DFT results

Compound  Space group  Method  Result
Fe6Zn2CN  C2/m, monoclinic  DFT (r2SCAN)  volume of the conventional unit cell 224.4 Å³; number of formula units Z 2
La2SeS2  Pnma, orthorhombic  hybrid DFT (HSE06)  unit cell volume 524.0 Å³; number of atoms in the cell 20; volume per atom 26.20 Å³
Mn6AuGaC2  P4/mmm, tetragonal  DFT (PBE)  unit cell volume (10 atoms) 119.0 Å³
InAl4As4Sb  Imm2, orthorhombic  DFT (r2SCAN)  volume of the unit cell (20 atoms) 503.4 Å³; volume per atom 25.17 Å³